Simulation summary

Compound  Space group  Theory  Remark  Magnetization M [μB per atom]
monoclinic W₃O₈  #13  r²SCAN+U  -  0.00
tetragonal Fe₂CaSi₂  #139  DFT-HSE06  -  0.46
orthorhombic Zn₃PtSc₄  #47  DFT-r2SCAN  -  0.00
Ti3Ni2RhGa3  P-62m  DFT-r2SCAN  -  0.17
orthorhombic AuRu₃Sc  #57  DFT-r2SCAN  -  0.00
monoclinic MnMg₄Te₄Se  #8  DFT-HSE06  -  0.00
tetragonal VCrK₂N₄  #82  DFT-r2SCAN  -  0.12
Na2PuAgSb2  Pmc21  r²SCAN+rVV10  -  0.00
tetragonal ordered Mg₀.₀₆₂₅Zn₀.₉₃₇₅GeP₂  #82  DFT-r2SCAN  -  0.00
Y7Co5Ni12  P-3m1  DFT-PBEsol  the magnetic order is undecided  0.00
orthorhombic Pt₆Ni₅Fe  #71  DFT-r2SCAN  -  0.85
orthorhombic thulium cobaltite (TmCoO₃)  #62  r²SCAN+U  4f moments left out  0.00